Computed values

GGA-PBEsol predicts that PbInLuCl6 in P312 has a unit-cell volume (9 atoms) of 286.5 Å³.
r2SCAN-L gives AlCr6Si in P4/mmm (remark: doubtful) a unit-cell volume (8 atoms) of 98.32 Å³.
GGA-PBE predicts that TiZrSb in I4/mmm has a unit-cell volume of 248.6 Å³, a number of atoms in the cell of 12 and a volume per atom of 20.72 Å³.
GGA-PBEsol gives AlInCu2O4 in C2/m a unit-cell volume (16 atoms) of 188.8 Å³.
GGA-PBEsol predicts that ZnIr2La2 in Immm has a unit-cell volume (10 atoms) of 213.2 Å³.
PET-OMAD-S (machine-learned potential) gives Zn4HfCd in P6/mmm a unit-cell volume (Z = 1) of 97.54 Å³ and a volume per atom of 16.26 Å³.
r²SCAN predicts that CuLi3O2 in P42/mcm has a unit-cell volume (Z = 2) of 110.4 Å³.
r2SCAN+rVV10 gives TlCdSeCl in P3m1 a unit-cell volume of 121.4 Å³, a number of formula units Z of 1 and a volume per atom of 30.34 Å³.
GGA-PBEsol predicts that Al6WCu in P4/mmm has a unit-cell volume of 118.8 Å³ and a number of formula units Z of 1.
PET-OMAD-S (machine-learned potential) gives TlO4Cl in F-43m a unit-cell volume (24 atoms) of 432.0 Å³ and a volume per atom of 18.00 Å³.
BEEF-vdW predicts that Ti3MoCo2Si2Ge in Pm has a unit-cell volume of 125.6 Å³ and a number of formula units Z of 1.
GGA-PBE predicts that SnGaSrH in P3m1 has a unit-cell volume of 90.36 Å³ and a number of formula units Z of 1.
rVV10 gives V3BiPb3O12 in Cc a unit-cell volume (Z = 4) of 1280 Å³.
r²SCAN gives Lu2CrO6 in I-42m a unit-cell volume of 230.6 Å³ and a number of atoms in the cell of 18.
PBE+U predicts that SnIrGd in Pnma has a unit-cell volume of 263.6 Å³, a number of atoms in the cell of 12 and a volume per atom of 21.97 Å³.
r2SCAN+SOC gives Nb2TaC2 in Immm a unit-cell volume (10 atoms) of 130.5 Å³ and a volume per atom of 13.05 Å³.